{"formula": "cubic MgTi2Te4", "sg": "#227", "case": "double counting: fixed, bands: pbesol, kelvin: 600", "xc": "PBEsol+DMFT at 600 K with a fixed double counting", "magnetic-ion share of the DMFT DOS at the gap edge where that share is smaller (0 if gapless or if a wide band sets the gap) [%]": 0.00, "electronic heat capacity coefficient by DMFT [mJ/(mol K²)]": 87.5}